Simulation summary

* Zn2AsBr, sheet, two layers, parallel, Br over Zn: PET-OMAD-S+D3(BJ) (machine-learned potential) adhesion energy between the two layers 0.391 J m-2
* ordered In₀.₅Ga₀.₅O, atomically thin sheet, bilayer, one layer rotated by 180°, O directly above In: PBE+D3(BJ) adhesion energy between the two layers 0.563 J m-2
* CdF₂ (cadmium fluoride), atomically thin sheet, two stacked monolayers, same orientation, fluorine above deeper-lying fluorine: PBE+D3(BJ) adhesion energy between the two layers 0.203 J m-2
* ordered In₀.₅Ga₀.₅Se₀.₅Te₀.₅, atomically thin sheet, bilayer, one layer rotated by 180°, Te directly above In: PBE+D3(BJ) adhesion energy between the two layers 0.296 J m-2